Simulation summary

According to r2SCAN+D3(BJ)-ATM, strontium dithionate (SrS$_{2}$O$_{6}$) [R3] has a unit cell volume (hexagonal axes, Z = 3) of 506.0 Å³.
According to DFT-r2SCAN, Tl$_{2}$AgBrCl$_{2}$ [I4/mmm] has a unit-cell volume (Z = 2) of 360.6 Å³.